r2SCAN+rVV10 run on Ta₂AuCuSe₅ (Pm) finished: cell volume (18 atoms) = 399.8 Å³
r2SCAN+U run on Hg2FeWO6 (C2/m) finished: unit-cell volume = 876.4 Å³, number of atoms in the cell = 40, volume per atom = 21.91 Å³
PW91 run on Ga₄PAsSb₂ (Cm) finished: volume of the unit cell = 414.0 Å³, number of formula units Z = 2
PBEsol run on PbSn₃S₃Se (Cm) finished: unit-cell volume = 396.6 Å³, number of atoms in the cell = 16
SevenNet-0 (machine-learned potential) run on PdCu8 (I4/mmm) finished: unit cell volume (18 atoms) = 220.1 Å³, volume per atom = 12.23 Å³
HSE06 run on SnCuLiMgS₄ (I4̄) finished: unit cell volume = 343.0 Å³, number of atoms in the cell = 16, volume per atom = 21.44 Å³
SCAN run on InLiO₂ (R3̄m) finished: volume of the unit cell (hexagonal axes, 12 atoms) = 130.1 Å³
r2SCAN+rVV10 run on SnAu₂Cs₂S₄ (Fddd) finished: conventional cell volume (72 atoms) = 2128 Å³
MACE-MPA-0 (machine-learned potential) run on HgCdSSe (R3m) finished: conventional cell volume (hexagonal axes) = 687.8 Å³, number of atoms in the cell = 24, volume per atom = 28.66 Å³
PET-OMAD-S (machine-learned potential) run on In₃As₂P (P3m1) finished: conventional cell volume = 163.7 Å³, number of formula units Z = 1, volume per atom = 27.28 Å³
BEEF-vdW run on Ag₃NbMg₂ (P4/mmm) finished: unit cell volume (Z = 1) = 110.9 Å³, volume per atom = 18.48 Å³
r2SCAN run on Be₃Hg₄Se₂Te₅ (R3m) finished: unit cell volume (hexagonal axes, 42 atoms) = 1184 Å³, volume per atom = 28.18 Å³
MS1 run on Zn₂Ge₂PAs₃ (C2) finished: unit cell volume (16 atoms) = 351.4 Å³
HSE06 run on Zr6NO (R-3) finished: cell volume V (hexagonal axes) = 431.4 Å³, number of atoms in the cell = 24
PET-OMat-S (machine-learned potential) run on Au₅AgPd₃Mn₂ (Cm) finished: volume of the unit cell = 364.2 Å³, number of formula units Z = 2
HSE06 run on NbTi₃La₃Ba₂O₁₅ (P3c1) finished: volume of the conventional unit cell = 632.2 Å³, number of atoms in the cell = 48, volume per atom = 13.17 Å³